First-principles data

## MgAl2O4(100) on WN(10-12)
r2SCAN+rVV10 results
remark: this method missed its lab check
static dielectric constant ε_⊥ of the film perpendicular to its plane: 7.96